DFT results

monoclinic K2BaCd2Se4 (C2/m, no. 12) / PBEsol / cell volume V: 575.1 Å³ / number of formula units Z: 2 / volume per atom: 31.95 Å³
NH4BI4 (I41/a) / r2SCAN / cell volume V: 1001 Å³ / number of atoms in the cell: 40 / volume per atom: 25.02 Å³